[r2SCAN+rVV10] orthorhombic SiSe2: cell volume V = 335.8 Å³, number of formula units Z = 4, volume per atom = 27.98 Å³
[DFT-PBE] InGaBiI (P63mc): unit cell volume (Z = 2) = 301.3 Å³